First-principles data

M'-TaYO₄ [P2/c, #13], sheared by +3.6% between the [010] and [001] axes by AM05 → m_e* 1.71 m_0
potassium lead platinum bromide (KPbPtBr₆) [P1, #1] by r2SCAN+rVV10 shifted to the HSE06 gap → refractive index in the long-wavelength limit 2.27, ε_∞ 5.15, optical constant n at 589 nm 2.46, double refraction at long wavelengths 0.099, birefringence at 589 nm 0.169, optical absorption edge at 1 μm⁻¹ (direct transitions only) 1.69 eV
ThGa intermetallic [Pnma, #62] by r2SCAN → K 79.3 GPa
nickel manganese oxide (NiMn₂O₄) [P4₁22, #91], gap: HSE06, wavelength: 589, thickness: 500 by r2SCAN+U with independent particles and HSE06's gap, at 589 nm → refractive index at 589 nm (for photon energies below the direct gap) 2.93, birefringence at 589 nm (if below the direct band gap) 0.039
K2Ga2O2TeS [Pmm2], 1 + 1 superlattice by PBEsol (remark: doubtful: the k-mesh, or the interpolation on it, may be too coarse) → density of states N(E) averaged over approximately E_F ± 0.4 eV 0.151 states/eV per atom
barium zirconium sulfide (Ba₂ZrS₄) [Pnma, #62] by r2SCAN+rVV10 shifted to the HSE06 gap → refractive index in the long-wavelength limit 2.27, ε_∞ 5.15, optical constant n at 589 nm 2.39, double refraction at long wavelengths 0.090, birefringence at 589 nm 0.105, Abbe number (ν_d) 13
RhTeS₂ [R3̄m, #166] by r2SCAN → shortest Rh–S bond length 2.38 Å, shortest Te–S bond length 2.66 Å
TiVCo intermetallic [Cmcm, #63] by r2SCAN + SOC → m_L(V) with spins along the a direction -0.004 Bohr magnetons, m_L(Co) with spins along the a direction 0.038 Bohr magnetons, μ_orb of V (spins ∥ b) -0.002 Bohr magnetons, μ_orb of Co (spins ∥ b) 0.038 Bohr magnetons
CaF2-type NiSi₂ by r2SCAN → electronic density of states at the Fermi level N(E_F) 0.27 per eV per atom
SnAg₂BaSeS₃ [P1, #1], holes by HSE06 + SOC → Seebeck coefficient at 300 K and a carrier concentration of 1e+18 cm⁻³ 389 μV K⁻¹, Seebeck coefficient at 300 K and a carrier concentration of 1e+19 cm⁻³ 200 μV K⁻¹, Seebeck coefficient at 300 K and a carrier concentration of 1e+20 cm⁻³ 63 μV K⁻¹
ErSb contact to AlGaAs₂(110) by r2SCAN with HSE06 band edges (remark: this method failed a lab check: a barrier's change between two contacts on one III–V crystal; this method failed a lab check: a barrier's change between two nitrides or other such compounds on Si or Ge; 4f levels left out) → electron barrier height 0.97 eV, hole barrier height 0.77 eV
Fe3NiB2 [Fmm2] by r2SCAN → volume magnetization μ_0M 1.60 T, P(E_F) -43 %